Calculated properties

crystal  space group  case  functional  remark  result  lab value
melt-quenched amorphous Fe-Co-Ta-Nb (27 at.% Co, 17 at.% Ta and 12 at.% Nb, balance Fe)  -  -  r²SCAN  a learned potential made the glass  density 10.3 g cm⁻³  -
MnAlSiPS₃  P3m1, #156  -  r²SCAN+rVV10  -  cell volume per atom 20.0 Å3/atom  -
La₂SiCl₂  R-3m, #166  -  r²SCAN+rVV10  -  distance to the convex hull 30 meV per atom; E_coh 5.07 eV/atom; density 4.10 g cm⁻³  -
BaIn₂PaCl₈  Pmmm, #47  -  r²SCAN+rVV10  -  distance to the convex hull 49 meV per atom; E_coh 4.07 eV/atom; density 4.06 g cm⁻³; energy of formation including the spin-orbit interaction -1.989 eV/atom  -
Nb₃C₂P  P6₃/mmc, #194  -  r²SCAN  -  K0 258 GPa  -
YV(BO3)2  R-3  -  r²SCAN  -  cell volume per atom 10.3 Å3/atom  -
C₈H₆N₂S₆  P2₁/c, #14  -  r²SCAN with spin–orbit coupling  -  hole-band spin splitting 0.00 meV; valence-band linear Rashba/Dresselhaus spin-splitting coefficient 0.00 eV Å; spin splitting of the conduction band 0.00 meV; conduction band spin splitting parameter αc 0.00 eV Å  -
IrO₂(110)/ML WSe₂  -  -  r²SCAN+rVV10  -  unrelaxed W_sep 0.478 J m-2; equilibrium interlayer distance deq 2.33 angstrom; work function Φ of the contact 6.13 eV; vacuum-level shift ΔE_vac upon sheet adsorption -0.854 eV  -
Cs₂HgSn₃S₈  P2₁2₁2₁, #19  after r2SCAN+rVV10 structural relaxation  HSE06  -  calculated energy gap 2.60 eV  band gap = 2.72 eV (orthorhombic)
V₂Pd₈Zn  C2/m, #12  -  r²SCAN  -  plasma energy ħω_p 2.32 eV; √⟨v_F²⟩ 2.07 ×10⁵ m/s; ρ0λ product 20.9 ×10⁻¹⁶ Ω m²; ħω_p,min 2.09 eV; largest principal value of ωp 2.49 eV; resistivity–mean free path product along the best axis 19.0 ×10⁻¹⁶ Ω m²  -
YOs₄P₁₂  Im-3, #204  -  r²SCAN  -  E_form -0.66 eV/atom  -
BN/antimonene vdW heterojunction  -  -  HSE06 with r²SCAN's spin-orbit shift  -  calculated band gap Eg of antimonene 1.47 eV; calculated band gap Eg of BN 5.65 eV  -
MnFe₂AuN  P4/mmm, #123  -  r²SCAN  -  plasma energy ħω_p 3.13 eV; √⟨v_F²⟩ 3.87 ×10⁵ m/s; ρ0λ product 23.8 ×10⁻¹⁶ Ω m²; ħω_p,min 3.07 eV; largest principal value of ωp 3.25 eV; resistivity–mean free path product along the best axis 23.4 ×10⁻¹⁶ Ω m²  -
ZrSn₃S₇Se  Pm, #6  -  r²SCAN+D3(BJ)  -  cell volume per atom 23.4 Å3/atom  -
Rb₃Ag₄Cl₉  R-3m, #166  -  HSE06  -  calculated energy gap 0.00 eV  -
amorphous Zr2Al2O7  -  interstitial H, mean over sites, Fermi level at the valence band's top, against H2 molecules  HSE06  this method failed its lab check; a learned potential made the glass  defect formation energy E_f in the +1 charge state -3.15 eV; defect formation energy E_f in the -1 charge state 4.29 eV  -